triclinic LiAg₄Cd₇In₄Se₁₅I (#1); HSEsol; conventional cell volume (Z = 1): 886.4 Å³
orthorhombic cerium rhodium copper germanide (Ce₂RhCuGe₄) (#38); PBEsol; conventional cell volume (16 atoms): 302.0 Å³
CaN2 (I4/mmm); PBE+D3; unit cell volume (Z = 2): 76.87 Å³
monoclinic AgClF (#15); r²SCAN; unit cell volume: 241.0 Å³; number of formula units Z: 4
orthorhombic RbCu₂NbSe₂S₂ (#40); HSE06; conventional cell volume (32 atoms): 844.2 Å³
monoclinic Ag₆Ge₂O₇ (#4); PBEsol; unit cell volume: 856.7 Å³; number of atoms in the cell: 60
tetragonal zinc lutetium aluminum telluride (ZnLuAlTe₄) (#82); LDA; volume of the conventional unit cell (Z = 2): 453.1 Å³
cubic cesium thallium yttrium fluoride (Cs₂TlYF₆) (#225); r²SCAN; volume of the unit cell (Z = 4): 897.6 Å³; volume per atom: 22.44 Å³
monoclinic Ti-Ta-Mn compound TiTaMn₄ (#12); PBE; unit-cell volume: 309.8 Å³; number of atoms in the cell: 24
orthorhombic barium yttrium copper selenide (BaYCuSe₃) (#63); r²SCAN+rVV10; cell volume (24 atoms): 611.0 Å³
hexagonal palladium selenide (Pd₂Se) (#194); HSE06; unit cell volume: 103.0 Å³; number of formula units Z: 2
orthorhombic Nb-Co-Al compound NbCoAl (#62); r²SCAN+rVV10; unit cell volume: 170.8 Å³; number of formula units Z: 4
tetragonal tantalum niobium silicide (Ta₂NbSi) (#82); r²SCAN; unit cell volume (32 atoms): 541.4 Å³; volume per atom: 16.92 Å³
trigonal SnGe₂Cl₆ (#162); r²SCAN+rVV10; volume of the unit cell: 242.1 Å³; number of atoms in the cell: 9
orthorhombic silver copper sulfide (#63); MACE-MPA-0 (machine-learned potential) (remark: doubtful: it relaxed to a cell whose proportions differ from the given one's by over 8%); unit-cell volume (12 atoms): 235.0 Å³
monoclinic Sn₂GeAs₄ (#11); r²SCAN; volume of the unit cell (14 atoms): 429.8 Å³
orthorhombic Sr-Au-Bi compound SrAu₆Bi₂ (#71); r²SCAN; unit-cell volume (Z = 2): 434.0 Å³
monoclinic Mn-Pd-Bi compound MnPd₄Bi (#12); r²SCAN; conventional cell volume: 198.8 Å³; number of formula units Z: 2
monoclinic lead zinc sulfide (Pb₃Zn₂S₅) (#12); PET-OMAD-S (machine-learned potential); conventional cell volume: 483.2 Å³; number of formula units Z: 2
monoclinic strontium superoxide (#15); PBEsol; unit-cell volume: 242.5 Å³; number of formula units Z: 4
GaBNP (Amm2); rVV10; unit cell volume (Z = 6): 392.2 Å³
Ti2FeRuCo2Al2 (P-4m2); MS-B86bl; unit cell volume: 100.6 Å³; number of atoms in the cell: 8
rhombohedral ordered CuS₀.₆Se₀.₄ (#160); PET-OMat-S (machine-learned potential); unit cell volume (hexagonal axes, 30 atoms): 563.1 Å³
Li2ThCl6 (P-31m); r²SCAN+rVV10; unit cell volume (9 atoms): 213.5 Å³
orthorhombic K₂SnSeS (#62); r²SCAN; cell volume V (20 atoms): 660.8 Å³
C18H19NO2 (P-1); r²SCAN+rVV10; cell volume V (Z = 2): 717.6 Å³
Zn4HfTe6 (P-3m1); r²SCAN; volume of the unit cell (11 atoms): 330.6 Å³
triclinic Cu₅O₂(PO₄)₂ (#2); r²SCAN; volume of the unit cell: 193.8 Å³; number of formula units Z: 1
trigonal Ni-Cu-Sn compound NiCu₆Sn₂ (#156); r²SCAN; volume of the unit cell: 121.2 Å³; number of atoms in the cell: 9
NaBiZr2O6 (P4mm); PBE; volume of the unit cell: 147.2 Å³; number of formula units Z: 1
V3CuN (Pm-3m); optB86b-vdW; unit cell volume (Z = 1): 58.52 Å³
orthorhombic potassium calcium iodide (#62); r²SCAN+rVV10; unit-cell volume: 804.0 Å³; number of formula units Z: 4